First-principles data

When TaRhCu4 (space group F-43m) is calculated with rMS-RPBEl, the unit cell volume is 301.4 Å³ and the number of atoms in the cell is 24.
When Hf$_4$N$_2$Zn (space group Cmcm) is calculated with DFT (r2SCAN), the unit cell volume (28 atoms) is 416.4 Å³ and the volume per atom is 14.87 Å³.
We ran DFT (PBEsol) on MgPb$_3$Se$_5$Sn (space group R3m) and found that its unit cell volume (hexagonal axes) is 793.4 Å³ and its number of atoms in the cell is 30.
We ran DFT (PBEsol) on HfO$_6$Pb$_2$Zr (space group I4mm) and found that its unit cell volume is 284.3 Å³ and its number of formula units Z is 2.
When CNbSiV (space group R3m) is calculated with DFT (PBE), the volume of the unit cell (hexagonal axes) is 156.0 Å³ and the number of atoms in the cell is 12.
When Cu$_4$Pt$_5$W (space group P4/mmm) is calculated with PET-OMat-S (machine-learned potential), the unit cell volume (10 atoms) is 141.7 Å³ and the volume per atom is 14.17 Å³.
When SrLaAuSe3 (space group P21/m) is calculated with r2SCAN+rVV10, the unit-cell volume (12 atoms) is 331.3 Å³.
We ran DFT (r2SCAN) on ZrCrH8 (space group I-4) and found that its unit cell volume is 147.6 Å³, its number of atoms in the cell is 20 and its volume per atom is 7.380 Å³.